Boltzmann equation in r²SCAN+rVV10 gives zinc-blende BAs (temperature: 300) a direction-averaged lattice thermal conductivity κ$_L$ at room temperature from dispersion-corrected r2SCAN of 1427.70 W/(m K), a lattice thermal conductivity along the least conductive direction at room temperature (BTE, r2SCAN) of 1427.65 W/(m K), a κ$_{ph}$ anisotropy ratio (max/min, 300 K, r2SCAN-BTE) of 1.00, an average phonon linewidth-to-frequency ratio at room temperature from the Boltzmann transport equation with r2SCAN of 0.03 % and a coherence fraction κ$_C$/(κ$_P$ + κ$_C$) at room temperature from r2SCAN BTE calculations of 0.04 %. In the lab, BAs (F-43m) shows a thermal conductivity of 1300 W/(m K) (cubic).